Simulation summary

Q: What does r2SCAN+rVV10 give for hexagonal Y5Sb3 (space group P6_3/mcm)?
A: The unit cell volume is 437.3 Å³ and the number of atoms in the cell is 16.